DFT results

C₅H₁₀N₂O₆ (P2₁, no. 4) | r2SCAN+rVV10 | distance to the convex hull 115 meV/atom | cohesive energy (E_coh) 4.58 eV atom⁻¹ | ρ 1.64 g/cm^3
TiBaLi₂Se₄ (I-42m, no. 121) | r2SCAN+rVV10 | cell volume per atom 25.9 Å³ per atom